{"formula": "CrNbSe4", "sg": "No. 10", "xc": "r2SCAN+rVV10", "elastic constant (C46) [GPa]": -0.1}
{"formula": "ordered CoSb0.25As0.75", "sg": "No. 6", "xc": "r2SCAN", "elastic constant (C11) [GPa]": 262, "elastic constant (C12) [GPa]": 87.2, "elastic constant (C13) [GPa]": 92.5, "elastic constant (C22) [GPa]": 205, "elastic constant (C23) [GPa]": 52.1, "elastic constant (C33) [GPa]": 164}
{"formula": "FePt3Al", "sg": "No. 15", "xc": "r2SCAN", "elastic constant (C44) [GPa]": 73.6, "elastic constant (C55) [GPa]": 77.3, "elastic constant (C66) [GPa]": 82.9, "elastic constant (C15) [GPa]": 26.5, "elastic constant (C25) [GPa]": -38.1, "elastic constant (C35) [GPa]": 21.1}
{"formula": "Fe4IrAl5", "sg": "No. 47", "xc": "r2SCAN", "elastic constant (C44) [GPa]": 123, "elastic constant (C55) [GPa]": 110, "elastic constant (C66) [GPa]": 153}
{"formula": "Nb4MoMn", "sg": "No. 123", "xc": "r2SCAN", "elastic constant (C11) [GPa]": 360, "elastic constant (C12) [GPa]": 136, "elastic constant (C13) [GPa]": 136, "elastic constant (C33) [GPa]": 314, "elastic constant (C44) [GPa]": 57.9, "elastic constant (C66) [GPa]": 58.9}
{"formula": "C11H12N4O3S", "sg": "No. 2", "xc": "r2SCAN+rVV10", "elastic constant (C45) [GPa]": 0.4, "elastic constant (C46) [GPa]": 3.4, "elastic constant (C56) [GPa]": 0.3}
{"formula": "Fe(SO4)F", "sg": "C2/c", "xc": "r2SCAN+U", "elastic constant (C11) [GPa]": 206, "elastic constant (C12) [GPa]": 37.2, "elastic constant (C13) [GPa]": 74.6, "elastic constant (C22) [GPa]": 63.4, "elastic constant (C23) [GPa]": 20.7, "elastic constant (C33) [GPa]": 154}
{"formula": "CaCu4Ge2", "sg": "R-3m", "xc": "r2SCAN", "elastic constant (C11) [GPa]": 182, "elastic constant (C12) [GPa]": 80.4, "elastic constant (C13) [GPa]": 46.3, "elastic constant (C33) [GPa]": 120, "elastic constant (C44) [GPa]": 37.6, "elastic constant (C14) [GPa]": 25.5}
{"formula": "Gd2RuB6", "sg": "No. 55", "xc": "r2SCAN", "elastic constant (C11) [GPa]": 408, "elastic constant (C12) [GPa]": 55.6, "elastic constant (C13) [GPa]": 118, "elastic constant (C22) [GPa]": 463, "elastic constant (C23) [GPa]": 91.4, "elastic constant (C33) [GPa]": 388}
{"formula": "CuZn3O(PO4)2", "sg": "No. 12", "xc": "r2SCAN", "remark": "elastically unstable", "elastic constant (C46) [GPa]": -40.3}
{"formula": "CaH4P2O8", "sg": "No. 2", "xc": "r2SCAN", "elastic constant (C44) [GPa]": 22.5, "elastic constant (C55) [GPa]": 25.3, "elastic constant (C66) [GPa]": 11.8, "elastic constant (C14) [GPa]": -2.4, "elastic constant (C15) [GPa]": -16.2, "elastic constant (C16) [GPa]": 1.3}
{"formula": "HfSe5", "sg": "Cmcm", "xc": "r2SCAN+rVV10", "elastic constant (C11) [GPa]": 127, "elastic constant (C12) [GPa]": 6.3, "elastic constant (C13) [GPa]": 28.9, "elastic constant (C22) [GPa]": 34.8, "elastic constant (C23) [GPa]": 6.3, "elastic constant (C33) [GPa]": 83.4}